Calculated properties

With DFT-PBEsol, we obtain for InAl3GaPAs4 (Cm) a unit cell volume of 464.9 Å³ and a number of formula units Z of 2.

With DFT-PBEsol, we obtain for NbTi3O8 (C2/m) a volume of the unit cell of 257.0 Å³, a number of atoms in the cell of 24 and a volume per atom of 10.71 Å³.

With HISS, we obtain for Mg5Ag6Al (No. 71) a volume of the unit cell (24 atoms) of 432.4 Å³.

With DFT-r2SCAN, we obtain for Hf4CuP (P4/mcc) a cell volume (12 atoms) of 216.7 Å³.

Calculations on Zn3FeS4 (No. 115) with DFT-r2SCAN yield a conventional cell volume (Z = 1) of 155.9 Å³.

With r2SCAN+rVV10, we obtain for Rb3CuMg2Br9 (No. 12) a unit-cell volume of 870.3 Å³ and a number of atoms in the cell of 30.

With DFT-r2SCAN, we obtain for HoPaO4 (No. 123) a unit cell volume of 76.50 Å³, a number of formula units Z of 1 and a volume per atom of 12.75 Å³.

With DFT-r2SCAN, we obtain for Tl4SnTe2Se (No. 108) a volume of the unit cell of 1043 Å³ and a number of atoms in the cell of 32.

Calculations on VMoSe3Te (No. 44) with r2SCAN+D3(BJ) yield a conventional cell volume (Z = 4) of 522.8 Å³.

With DFT-PBEsol, we obtain for face-centered cubic copper a unit cell volume of 45.56 Å³ and a number of atoms in the cell of 4.

With r2SCAN+rVV10, we obtain for antimony trisulfide (No. 12) a volume of the conventional unit cell (20 atoms) of 512.2 Å³.

Calculations on zinc-blende lead sulfide with DFT-PBEsol yield a unit cell volume (8 atoms) of 279.1 Å³.

Calculations on Y2ScInN4 (No. 160) with MACE-MPA-0 (machine-learned potential) yield a conventional cell volume (hexagonal axes) of 324.7 Å³ and a number of formula units Z of 3.

With DFT-r2SCAN, we obtain for CdAu3 (Pm-3m) a conventional cell volume of 72.44 Å³ and a number of atoms in the cell of 4.

With CHGNet 0.3.0 (machine-learned potential), we obtain for AsFeO3 (No. 160) a unit-cell volume (hexagonal axes) of 206.0 Å³ and a number of atoms in the cell of 15.

Calculations on Mg2RhAu (No. 123) with DFT (LDA) yield a cell volume of 60.64 Å³ and a number of formula units Z of 1.

With DFT-HSE06, we obtain for AgIr3S6 (No. 12) a unit-cell volume of 766.4 Å³ and a number of formula units Z of 4.

Calculations on SrAlBO4 (Cc) with DFT-PBE yield a unit cell volume of 337.7 Å³ and a number of atoms in the cell of 28.

Calculations on Zn5CdBe2S4Te4 (No. 8) with DFT-HSE06 yield a conventional cell volume of 747.7 Å³, a number of atoms in the cell of 32 and a volume per atom of 23.36 Å³.

Calculations on Ba2Rh (No. 12) with r2SCAN+rVV10 yield a cell volume V of 462.1 Å³ and a number of atoms in the cell of 12.

With rVV10, we obtain for SnPS3 (R-3) a conventional cell volume (hexagonal axes, 30 atoms) of 738.8 Å³.

With DFT-r2SCAN, we obtain for WMo (No. 40) a cell volume V of 257.2 Å³, a number of formula units Z of 8 and a volume per atom of 16.07 Å³.

Calculations on TiW2 (No. 65) with r2SCAN+rVV10 yield a conventional cell volume (Z = 4) of 189.3 Å³.

With DFT-PBEsol, we obtain for HfNiGe (F-43m) a volume of the conventional unit cell of 193.4 Å³ and a number of atoms in the cell of 12.